1. Cu2InAlSe4 [I-4]: DFT-r2SCAN constant-volume heat capacity (Cv, 50 K) 70.4 J/(mol K), constant-volume heat capacity (Cv, 100 K) 131.2 J/(mol K), constant-volume heat capacity (Cv, 200 K) 175.2 J/(mol K), constant-volume heat capacity (Cv, 298 K) 187.2 J/(mol K), constant-volume heat capacity (Cv, 600 K) 196.0 J/(mol K), constant-volume heat capacity (Cv, 1000 K) 198.4 J/(mol K)
2. ZnIn2O4 [Pnma]: DFT-r2SCAN constant-volume heat capacity (Cv, 50 K) 26.6 J/(mol K), constant-volume heat capacity (Cv, 100 K) 63.0 J/(mol K), constant-volume heat capacity (Cv, 200 K) 114.1 J/(mol K), constant-volume heat capacity (Cv, 298 K) 139.3 J/(mol K), constant-volume heat capacity (Cv, 600 K) 163.8 J/(mol K), constant-volume heat capacity (Cv, 1000 K) 170.8 J/(mol K)
3. PbCu(SO4)(OH)2 [P21/m]: r²SCAN+rVV10 constant-volume heat capacity (Cv, 50 K) 44 J/(mol K), constant-volume heat capacity (Cv, 100 K) 84 J/(mol K), constant-volume heat capacity (Cv, 200 K) 134 J/(mol K), constant-volume heat capacity (Cv, 298 K) 168 J/(mol K), constant-volume heat capacity (Cv, 600 K) 222 J/(mol K), constant-volume heat capacity (Cv, 1000 K) 246 J/(mol K)
4. WC-type NbN: DFT-r2SCAN constant-volume heat capacity (Cv, 50 K) 1.4 J/(mol K), constant-volume heat capacity (Cv, 100 K) 9.6 J/(mol K), constant-volume heat capacity (Cv, 200 K) 26.6 J/(mol K), constant-volume heat capacity (Cv, 298 K) 36.2 J/(mol K), constant-volume heat capacity (Cv, 600 K) 45.8 J/(mol K), constant-volume heat capacity (Cv, 1000 K) 48.4 J/(mol K); vs experimental value: NbN (phase not stated): heat capacity 38.99 J/(mol K) (298.15 K)
5. ZnRu2O6 [P321]: DFT-r2SCAN constant-volume heat capacity (Cv, 50 K) 14.4 J/(mol K), constant-volume heat capacity (Cv, 100 K) 54.9 J/(mol K), constant-volume heat capacity (Cv, 200 K) 128.7 J/(mol K), constant-volume heat capacity (Cv, 298 K) 168.3 J/(mol K), constant-volume heat capacity (Cv, 600 K) 207.9 J/(mol K), constant-volume heat capacity (Cv, 1000 K) 217.8 J/(mol K)
6. Cs2LiTlCl6 [Fm-3m]: r²SCAN+rVV10 constant-volume heat capacity (Cv, 50 K) 120 J/(mol K), constant-volume heat capacity (Cv, 100 K) 190 J/(mol K), constant-volume heat capacity (Cv, 200 K) 230 J/(mol K), constant-volume heat capacity (Cv, 298 K) 240 J/(mol K), constant-volume heat capacity (Cv, 600 K) 247 J/(mol K), constant-volume heat capacity (Cv, 1000 K) 249 J/(mol K)
7. MgIn2VF6 [Fm-3m]: r²SCAN+U constant-volume heat capacity (Cv, 50 K) 74 J/(mol K), constant-volume heat capacity (Cv, 100 K) 139 J/(mol K), constant-volume heat capacity (Cv, 200 K) 201 J/(mol K), constant-volume heat capacity (Cv, 298 K) 224 J/(mol K), constant-volume heat capacity (Cv, 600 K) 243 J/(mol K), constant-volume heat capacity (Cv, 1000 K) 247 J/(mol K)
8. Ag2Mg3F8 [C2/m]: DFT-r2SCAN constant-volume heat capacity (Cv, 50 K) 60 J/(mol K), constant-volume heat capacity (Cv, 100 K) 133 J/(mol K), constant-volume heat capacity (Cv, 200 K) 233 J/(mol K), constant-volume heat capacity (Cv, 298 K) 274 J/(mol K), constant-volume heat capacity (Cv, 600 K) 311 J/(mol K), constant-volume heat capacity (Cv, 1000 K) 318 J/(mol K)
9. KGaP4O12 [C2/m]: DFT-r2SCAN constant-volume heat capacity (Cv, 50 K) 50 J/(mol K), constant-volume heat capacity (Cv, 100 K) 121 J/(mol K), constant-volume heat capacity (Cv, 200 K) 220 J/(mol K), constant-volume heat capacity (Cv, 298 K) 283 J/(mol K), constant-volume heat capacity (Cv, 600 K) 380 J/(mol K), constant-volume heat capacity (Cv, 1000 K) 419 J/(mol K)
10. Ba4CuSb3O12 [Im-3m]: DFT-r2SCAN constant-volume heat capacity (Cv, 50 K) 94 J/(mol K), constant-volume heat capacity (Cv, 100 K) 220 J/(mol K), constant-volume heat capacity (Cv, 200 K) 356 J/(mol K), constant-volume heat capacity (Cv, 298 K) 418 J/(mol K), constant-volume heat capacity (Cv, 600 K) 476 J/(mol K), constant-volume heat capacity (Cv, 1000 K) 490 J/(mol K)
11. CuRu3O12 [R3c]: DFT-r2SCAN constant-volume heat capacity (Cv, 50 K) 102 J/(mol K), constant-volume heat capacity (Cv, 100 K) 171 J/(mol K), constant-volume heat capacity (Cv, 200 K) 254 J/(mol K), constant-volume heat capacity (Cv, 298 K) 299 J/(mol K), constant-volume heat capacity (Cv, 600 K) 362 J/(mol K), constant-volume heat capacity (Cv, 1000 K) 384 J/(mol K)
12. Y2S3 [Pnma]: DFT-r2SCAN constant-volume heat capacity (Cv, 50 K) 24.0 J/(mol K), constant-volume heat capacity (Cv, 100 K) 66.5 J/(mol K), constant-volume heat capacity (Cv, 200 K) 103.5 J/(mol K), constant-volume heat capacity (Cv, 298 K) 114.5 J/(mol K), constant-volume heat capacity (Cv, 600 K) 122.0 J/(mol K), constant-volume heat capacity (Cv, 1000 K) 123.5 J/(mol K)
13. ZnGa2SeS3 [P1]: DFT-r2SCAN constant-volume heat capacity (Cv, 50 K) 42.7 J/(mol K), constant-volume heat capacity (Cv, 100 K) 91.7 J/(mol K), constant-volume heat capacity (Cv, 200 K) 141.4 J/(mol K), constant-volume heat capacity (Cv, 298 K) 157.5 J/(mol K), constant-volume heat capacity (Cv, 600 K) 170.1 J/(mol K), constant-volume heat capacity (Cv, 1000 K) 172.9 J/(mol K)
14. MgCdTeSe [R3m]: r²SCAN+rVV10 constant-volume heat capacity (Cv, 50 K) 40.0 J/(mol K), constant-volume heat capacity (Cv, 100 K) 70.0 J/(mol K), constant-volume heat capacity (Cv, 200 K) 90.0 J/(mol K), constant-volume heat capacity (Cv, 298 K) 95.2 J/(mol K), constant-volume heat capacity (Cv, 600 K) 98.4 J/(mol K), constant-volume heat capacity (Cv, 1000 K) 99.2 J/(mol K)
15. MoRuP [Pnma]: DFT-r2SCAN constant-volume heat capacity (Cv, 50 K) 10.2 J/(mol K), constant-volume heat capacity (Cv, 100 K) 33.9 J/(mol K), constant-volume heat capacity (Cv, 200 K) 57.9 J/(mol K), constant-volume heat capacity (Cv, 298 K) 66.0 J/(mol K), constant-volume heat capacity (Cv, 600 K) 72.6 J/(mol K), constant-volume heat capacity (Cv, 1000 K) 74.1 J/(mol K)
16. Ba2PbB6O12 [R-3c]: DFT-r2SCAN constant-volume heat capacity (Cv, 50 K) 90 J/(mol K), constant-volume heat capacity (Cv, 100 K) 170 J/(mol K), constant-volume heat capacity (Cv, 200 K) 256 J/(mol K), constant-volume heat capacity (Cv, 298 K) 319 J/(mol K), constant-volume heat capacity (Cv, 600 K) 430 J/(mol K), constant-volume heat capacity (Cv, 1000 K) 483 J/(mol K)
17. Ba2Mn2OSe2F2 [I4/mmm]: DFT-r2SCAN constant-volume heat capacity (Cv, 50 K) 72.0 J/(mol K), constant-volume heat capacity (Cv, 100 K) 144.0 J/(mol K), constant-volume heat capacity (Cv, 200 K) 195.3 J/(mol K), constant-volume heat capacity (Cv, 298 K) 209.7 J/(mol K), constant-volume heat capacity (Cv, 600 K) 220.5 J/(mol K), constant-volume heat capacity (Cv, 1000 K) 223.2 J/(mol K)
18. tetragonal Ba2MgSi2O7: DFT-r2SCAN constant-volume heat capacity (Cv, 50 K) 42 J/(mol K), constant-volume heat capacity (Cv, 100 K) 97 J/(mol K), constant-volume heat capacity (Cv, 200 K) 169 J/(mol K), constant-volume heat capacity (Cv, 298 K) 212 J/(mol K), constant-volume heat capacity (Cv, 600 K) 268 J/(mol K), constant-volume heat capacity (Cv, 1000 K) 287 J/(mol K)
19. MgHgSi2P4 [I-4]: DFT-r2SCAN constant-volume heat capacity (Cv, 50 K) 37.6 J/(mol K), constant-volume heat capacity (Cv, 100 K) 80.8 J/(mol K), constant-volume heat capacity (Cv, 200 K) 140.8 J/(mol K), constant-volume heat capacity (Cv, 298 K) 168.0 J/(mol K), constant-volume heat capacity (Cv, 600 K) 190.4 J/(mol K), constant-volume heat capacity (Cv, 1000 K) 196.0 J/(mol K)
20. Sr2TaVO6 [I4/m]: r²SCAN+U constant-volume heat capacity (Cv, 50 K) 36 J/(mol K), constant-volume heat capacity (Cv, 100 K) 92 J/(mol K), constant-volume heat capacity (Cv, 200 K) 163 J/(mol K), constant-volume heat capacity (Cv, 298 K) 198 J/(mol K), constant-volume heat capacity (Cv, 600 K) 233 J/(mol K), constant-volume heat capacity (Cv, 1000 K) 243 J/(mol K)
21. FeTh2Se5 [C2/c]: DFT-r2SCAN constant-volume heat capacity (Cv, 50 K) 84.0 J/(mol K), constant-volume heat capacity (Cv, 100 K) 152.0 J/(mol K), constant-volume heat capacity (Cv, 200 K) 185.6 J/(mol K), constant-volume heat capacity (Cv, 298 K) 192.8 J/(mol K), constant-volume heat capacity (Cv, 600 K) 197.6 J/(mol K), constant-volume heat capacity (Cv, 1000 K) 199.2 J/(mol K)
22. LaCuIn [P-62m]: DFT-r2SCAN constant-volume heat capacity (Cv, 50 K) 38.7 J/(mol K), constant-volume heat capacity (Cv, 100 K) 62.1 J/(mol K), constant-volume heat capacity (Cv, 200 K) 71.4 J/(mol K), constant-volume heat capacity (Cv, 298 K) 73.2 J/(mol K), constant-volume heat capacity (Cv, 600 K) 74.4 J/(mol K), constant-volume heat capacity (Cv, 1000 K) 74.7 J/(mol K)
23. BaY2GeN4 [Cmcm]: DFT-r2SCAN constant-volume heat capacity (Cv, 50 K) 28.8 J/(mol K), constant-volume heat capacity (Cv, 100 K) 76.0 J/(mol K), constant-volume heat capacity (Cv, 200 K) 135.2 J/(mol K), constant-volume heat capacity (Cv, 298 K) 162.4 J/(mol K), constant-volume heat capacity (Cv, 600 K) 188.0 J/(mol K), constant-volume heat capacity (Cv, 1000 K) 195.2 J/(mol K)
24. CsCl-type SmTl: DFT-r2SCAN constant-volume heat capacity (Cv, 50 K) 34.4 J/(mol K), constant-volume heat capacity (Cv, 100 K) 44.8 J/(mol K), constant-volume heat capacity (Cv, 200 K) 48.6 J/(mol K), constant-volume heat capacity (Cv, 298 K) 49.2 J/(mol K), constant-volume heat capacity (Cv, 600 K) 49.8 J/(mol K), constant-volume heat capacity (Cv, 1000 K) 49.8 J/(mol K)